{"compound": "SrLa5Te8", "space_group": "No. 82", "method": "r²SCAN+rVV10", "shear modulus μ [GPa]": 26.8, "Young's modulus E [GPa]": 68.7, "Poisson's ratio σ": 0.28, "D_calc [g/cc]": 6.56, "K [GPa]": 52.3, "universal anisotropy": 0.25}
{"compound": "ordered Ba0.5Sr0.5Ga0.5Al0.5", "space_group": "No. 38", "method": "r²SCAN", "shear modulus μ [GPa]": 12.4, "Young's modulus E [GPa]": 31.9, "Poisson's ratio σ": 0.29, "D_calc [g/cc]": 3.82, "K [GPa]": 22.8, "universal anisotropy": 3.2}
{"compound": "HfMnNiAl5", "space_group": "I4mm", "method": "r²SCAN", "shear modulus μ [GPa]": 68.9, "Young's modulus E [GPa]": 173, "Poisson's ratio σ": 0.25, "D_calc [g/cc]": 5.98, "K [GPa]": 117, "universal anisotropy": 0.70}
{"compound": "LaZnAlGe2", "space_group": "No. 156", "method": "r²SCAN", "shear modulus μ [GPa]": 36.0, "Young's modulus E [GPa]": 92.8, "Poisson's ratio σ": 0.29, "D_calc [g/cc]": 5.61, "K [GPa]": 73.3, "universal anisotropy": 2.0}
{"compound": "Cr3FeIr12", "space_group": "No. 123", "method": "r²SCAN", "shear modulus μ [GPa]": 201, "Young's modulus E [GPa]": 496, "Poisson's ratio σ": 0.23, "D_calc [g/cc]": 18.9, "K [GPa]": 309, "universal anisotropy": 0.34}
{"compound": "Mg2Pt4As", "space_group": "No. 123", "method": "r²SCAN", "shear modulus μ [GPa]": 66, "Young's modulus E [GPa]": 174}
{"compound": "SrCo2GeAs", "space_group": "I4mm", "method": "r²SCAN", "shear modulus μ [GPa]": 49.8, "Young's modulus E [GPa]": 120, "Poisson's ratio σ": 0.21, "D_calc [g/cc]": 6.58, "K [GPa]": 64.5, "universal anisotropy": 1.3}
{"compound": "C4H12N2O13Sr2", "space_group": "No. 2", "method": "r²SCAN+rVV10", "shear modulus μ [GPa]": 8.0, "Young's modulus E [GPa]": 21.2, "Poisson's ratio σ": 0.32, "D_calc [g/cc]": 2.26, "K [GPa]": 15.9, "universal anisotropy": 5.2}
{"compound": "Rh4InAs3", "space_group": "No. 44", "method": "r²SCAN", "shear modulus μ [GPa]": 65.1, "Young's modulus E [GPa]": 173, "Poisson's ratio σ": 0.33, "D_calc [g/cc]": 9.50, "K [GPa]": 170, "universal anisotropy": 0.28}
{"compound": "AgScO2", "space_group": "No. 13", "method": "r²SCAN", "shear modulus μ [GPa]": 50, "Young's modulus E [GPa]": 133}
{"compound": "LaNi2Al5", "space_group": "No. 71", "method": "r²SCAN", "shear modulus μ [GPa]": 67, "Young's modulus E [GPa]": 165}
{"compound": "BaAl2P2", "space_group": "No. 11", "method": "r²SCAN", "shear modulus μ [GPa]": 34.5, "Young's modulus E [GPa]": 85.3, "Poisson's ratio σ": 0.24, "D_calc [g/cc]": 3.47, "K [GPa]": 53.5, "universal anisotropy": 0.91}
{"compound": "Hf5ZnSb2", "space_group": "I4/mcm", "method": "r²SCAN", "shear modulus μ [GPa]": 65, "Young's modulus E [GPa]": 167}
{"compound": "ZnC3O3N5H5", "space_group": "No. 9", "method": "r²SCAN+rVV10", "shear modulus μ [GPa]": 14, "Young's modulus E [GPa]": 37}
{"compound": "Ti2CrCoPt2Al2", "space_group": "No. 115", "method": "r²SCAN", "shear modulus μ [GPa]": 96.1, "Young's modulus E [GPa]": 246, "Poisson's ratio σ": 0.28, "D_calc [g/cc]": 9.69, "K [GPa]": 188, "universal anisotropy": 0.38}
{"compound": "Na3NbO4", "space_group": "No. 217", "method": "r²SCAN", "shear modulus μ [GPa]": 52, "Young's modulus E [GPa]": 125}